r²SCAN+rVV10 predicts that the (1 1 1) rock-salt TmSb surface (terminated by a half layer of Sb, with Tm beneath) has a displacement of surface antimony atoms away from the middle of the slab of 0.03 Å.
r²SCAN predicts that the (103) surface of NdAu2Ge2 (I4/mmm) (ending in Au over Ge) has a displacement of surface gold atoms away from the middle of the slab of -0.42 Å.
r²SCAN gives the (10-3) surface of LaErS3 (P21/m) (ending in S over Er, ErS, LaS and S) a displacement of surface sulfur atoms away from the middle of the slab of -0.07 Å.
r²SCAN predicts that the (1 0 1) orthorhombic LaMg4Pd surface (#51) (terminated by a half layer of Mg, with La beneath) has a displacement of surface magnesium atoms away from the middle of the slab of -0.09 Å.
r²SCAN+U gives the (10-14) ilmenite-type NiMnO3 surface (O-terminated, with 2 O beneath) a displacement of surface oxygen atoms away from the middle of the slab of -0.07 Å.
r²SCAN+rVV10 predicts that the (10-11) surface of CdI2-type MgI2 (P-3m1) (ending in I over Mg) has a displacement of surface iodine atoms away from the middle of the slab of 0.02 Å.
r²SCAN+rVV10 predicts that the (0 1 0) orthorhombic CoC4N2H4Cl2 surface (#65) (terminated by 2 H, with Cl beneath) has a displacement of surface hydrogen atoms away from the middle of the slab of -0.01 Å.
r²SCAN predicts that the (0 1 0) triclinic Ca2CrN3 surface (#2) (Ca-terminated, with N beneath) (remark: The ionisation energy lies outside the usual range, so it may be wrong) has a displacement of surface calcium atoms away from the middle of the slab of -0.21 Å.
r²SCAN gives the (10-11) rhombohedral Pd3Se2 surface (#155) (PdSe-terminated, with Pd beneath) a displacement of surface palladium atoms away from the middle of the slab of -0.13 Å and a displacement of surface selenium atoms away from the middle of the slab of 0.03 Å.
r²SCAN gives the (0 0 1) tetragonal Cr2As surface (#129) (Cr-terminated, with As beneath) a displacement of surface chromium atoms away from the middle of the slab of -0.13 Å.
r²SCAN gives the (11-1) surface of CoIn2 (P-1) (ending in In over Co) a displacement of surface indium atoms away from the middle of the slab of 0.07 Å.
r²SCAN+rVV10 predicts that the (1 1 0) cubic Nd3Au3Bi4 surface (#220) (terminated by a half layer of Bi, with NdAu beneath) has a displacement of surface bismuth atoms away from the middle of the slab of 0.07 Å.
r²SCAN gives the (100) surface of Tb3InS6 (Pnnm) (ending in S over half a plane of Tb, TbS and 2 S) a displacement of surface sulfur atoms away from the middle of the slab of -0.07 Å.
r²SCAN predicts that the (1 1 2) orthorhombic Mg2In3Sn3 surface (#47) (Mg2In3Sn3-terminated, with Mg2In3Sn3 beneath) has a displacement of surface magnesium atoms away from the middle of the slab of -0.19 Å and a displacement of surface tin atoms away from the middle of the slab of -0.06 Å.
r²SCAN predicts that the (11-20) surface of ZnInGaO4 (R3m) (ending in ZnInGaO4 over ZnInGaO4) has a displacement of surface gallium atoms away from the middle of the slab of -0.17 Å, a displacement of surface indium atoms away from the middle of the slab of -0.16 Å and a displacement of surface zinc atoms away from the middle of the slab of -0.26 Å.
r²SCAN predicts that the (2 0 -1) monoclinic Mn3Au11 surface (#12) (terminated by a half layer of Au, with Au, Au, Au and Mn beneath) has a displacement of surface gold atoms away from the middle of the slab of -0.17 Å.